{"compound": "SrLaPSe", "space_group": "#160", "method": "r²SCAN", "unit-cell volume (hexagonal axes) [Å³]": 355.0, "number of atoms in the cell": 12}
{"compound": "VPt2Si3", "space_group": "#26", "method": "r²SCAN", "conventional cell volume (Z = 2) [Å³]": 171.5, "volume per atom [Å³]": 14.29}
{"compound": "MoPt", "space_group": "#123", "method": "EAM (force field)", "volume of the unit cell [Å³]": 31.60, "number of atoms in the cell": 2}
{"compound": "Ho2Ir3Ga9", "space_group": "#63", "method": "r²SCAN", "cell volume (56 atoms) [Å³]": 917.3}
{"compound": "NaLa(CO3)2", "space_group": "Pmc21", "method": "PBE", "cell volume V (20 atoms) [Å³]": 266.4}
{"compound": "manganese(II) selenide", "space_group": "#186", "method": "CHGNet 0.3.0 (machine-learned potential)", "remark": "not the ground state", "unit cell volume [Å³]": 105.8, "number of formula units Z": 2}
{"compound": "dipotassium tetrafluorozincate", "space_group": "#139", "method": "r²SCAN+rVV10", "volume of the unit cell (14 atoms) [Å³]": 210.1}
{"compound": "tetragonal potassium manganese trifluoride", "space_group": "#140", "method": "r²SCAN+U", "unit cell volume [Å³]": 291.8, "number of atoms in the cell": 20, "volume per atom [Å³]": 14.59}
{"compound": "TaAuCuZn", "space_group": "#216", "method": "WC", "conventional cell volume [Å³]": 243.6, "number of atoms in the cell": 16, "volume per atom [Å³]": 15.22}
{"compound": "GePH", "space_group": "Cmc21", "method": "r²SCAN+rVV10", "conventional cell volume (12 atoms) [Å³]": 206.8}
{"compound": "TaWCN", "space_group": "#25", "method": "r²SCAN", "volume of the conventional unit cell (4 atoms) [Å³]": 42.44}
{"compound": "CrB-type ZrPt", "method": "optB86b-vdW", "unit cell volume (8 atoms) [Å³]": 152.1}
{"compound": "ordered Sn0.5Si0.25Ge0.25O2", "space_group": "#44", "method": "PBEsol", "unit cell volume [Å³]": 250.3, "number of atoms in the cell": 24}
{"compound": "BaSiN2", "space_group": "#122", "method": "SOGGA11", "cell volume (16 atoms) [Å³]": 226.7, "volume per atom [Å³]": 14.17}
{"compound": "B2AsN", "space_group": "#160", "method": "PBEsol", "conventional cell volume (hexagonal axes, 24 atoms) [Å³]": 230.7}
{"compound": "AlV2O6", "space_group": "#136", "method": "r²SCAN", "conventional cell volume [Å³]": 168.8, "number of formula units Z": 2}
{"compound": "SiAsS", "space_group": "#2", "method": "optB86b-vdW", "volume of the conventional unit cell (Z = 2) [Å³]": 137.9}
{"compound": "Y2Pt2PSb", "space_group": "#160", "method": "rev-vdW-DF2", "unit cell volume (hexagonal axes) [Å³]": 405.8, "number of formula units Z": 3, "volume per atom [Å³]": 22.54}
{"compound": "Ge2Sb2Se5", "space_group": "#164", "method": "LDA", "unit cell volume (9 atoms) [Å³]": 212.3, "volume per atom [Å³]": 23.59}
{"compound": "Cs2Mn3InF12", "space_group": "#166", "method": "r²SCAN+U", "unit cell volume (hexagonal axes, 54 atoms) [Å³]": 935.8, "volume per atom [Å³]": 17.33}
{"compound": "MnIrB2P2", "space_group": "#1", "method": "PBEsol", "conventional cell volume (6 atoms) [Å³]": 67.94}
{"compound": "cristobalite-type boron arsenate", "method": "LDA", "cell volume V [Å³]": 131.8, "number of atoms in the cell": 12}
{"compound": "LaScPd2", "space_group": "#123", "method": "MACE-MPA-0 (machine-learned potential)", "conventional cell volume [Å³]": 84.72, "number of formula units Z": 1}
{"compound": "Ca2SF2", "space_group": "#139", "method": "PBEsol", "unit cell volume (10 atoms) [Å³]": 161.3}